DFT results

| formula | symmetry | system | functional | remark | result |
|---|---|---|---|---|---|
| monoclinic Cu2 Ge3 O8(110) surface | No. 12 | 9.7 Å film | HISS | not the ground state | surface ionization potential 8.74 eV |
| scheelite-type CaSeO₄ | - | holes | r2SCAN + spin-orbit coupling | The holes are so heavy that they may hop rather than move in bands, which the calculation assumes | Seebeck coefficient α for a doping density of 1e+18/cm³ at 600 K 866 μV/K; Seebeck coefficient α for a doping density of 1e+19/cm³ at 600 K 667 μV/K; Seebeck coefficient α for a doping density of 1e+20/cm³ at 600 K 469 μV/K; Seebeck coefficient α for a doping density of 1e+21/cm³ at 600 K 270 μV/K |
| Nb2PdSi2 | Immm | +0.75% uniaxial strain along [100] | PET-OMat-S (machine-learned potential) | - | frequency of the lowest Γ-point optical mode (negative values denote imaginary frequencies) 107.6 cm⁻¹ |
| monoclinic Co2 Ga7 Mg3 | No. 15 | - | DFT (r2SCAN) | - | C46 -1.4 GPa |
| tetragonal Au1 Ta1 | No. 129 | - | DFT (r2SCAN) | - | unscreened plasma energy of the conduction electrons 6.49 eV; lowest principal unscreened plasma frequency 5.14 eV; first (lowest) plasmon energy 13.79 eV; solar-weighted absorptance of an optically thick sample 37 %; visible light transmittance of a 10 nm film 17 %; hyperbolic bandwidth 0.00 eV |
| P42/mnm TaO2(110) on P3121 Te(10-10) | - | - | r2SCAN+rVV10 | this method failed a lab check: work of separation | ideal work of separation (W_sep) 0.86 J/m2 |
| monoclinic Os1 Sb1 Te1 | No. 14 | at 300 K | DFT (r2SCAN) | - | heat-carrier mean free path (median) 85 nm; median group velocity of heat-carrying phonons 2.4 km s⁻¹; κ-weighted median phonon relaxation time 36 ps |
| monoclinic Co1 Fe1 Si2 | No. 4 | - | DFT (r2SCAN) | - | elongation of the equilibrium crystal shape 1.01; flatness of the crystal's equilibrium form 1.02; weighted surface energy of the Wulff shape 2.235 J/m2; E_form (5 nm NP) -0.209 eV/atom; sphericity Ψ of the equilibrium particle shape 0.95 |